Task: estimate the HSE06 result for NiCr$_2$O$_6$ (P$\bar{1}$, triclinic).
Answer: sizes of the largest moments within atomic spheres (Ni) 1.66 μB, sizes of the largest moments within atomic spheres (Cr) 0.83 μB and sizes of the largest moments within atomic spheres (O) 0.14 μB

Q: What does r2SCAN give for CaPd$_2$PtB (P4mm, tetragonal)?
A: The states at the Fermi level is 0.27 per eV per atom.

Q: What does r2SCAN with spin–orbit coupling give for hole-type charge carriers in Sr$_3$Al$_2$P$_4$ (C2/c, monoclinic)?
A: The Seebeck coefficient at 900 K (doping 1e+18 per cm³) is 597 μV/K, the Seebeck coefficient at 900 K (doping 1e+19 per cm³) is 399 μV/K, the Seebeck coefficient at 900 K (doping 1e+20 per cm³) is 212 μV/K and the Seebeck coefficient at 900 K (doping 1e+21 per cm³) is 76 μV/K.

Q: What does r2SCAN give for Al2S3 (Cc)?
A: The electrons per atom (filled shells, Al 3p) is 1.6, the electrons per atom (filled shells, S 3p) is 4.7 and the band centre from the valence band top (filled shells, S 3p) is -2.78 eV.

Q: What does r2SCAN give for AgTeO4 (P21/c)?
A: The mean phonon frequency (Ag) is 146 cm-1, the mean phonon frequency (Te) is 243 cm-1 and the mean phonon frequency (O) is 436 cm-1.

Q: What does r2SCAN give for Nd$_2$Fe$_2$O$_3$Se$_2$ (I4/mmm, tetragonal)?
A: The Neel temperature without 4f moments is 98 K, the mean field temperature without 4f moments is 259 K, the Curie Weiss temperature without 4f moments is -75 K, the magnon bandwidth is 47 meV and the fastest magnon speed is 12 km/s.

Task: estimate the SevenNet-l3i5 (machine-learned potential) result for Ag4NiPtSe4 (Cm) (remark: without LO-TO splitting).
Answer: top optical phonon 250 cm-1

Q: What does r2SCAN give for CaRh$_2$As$_2$ (P4/nmm, tetragonal)?
A: The nearest neighbours (Rh–As) is 2.42 Å and the nearest neighbours (Ca–As) is 3.22 Å.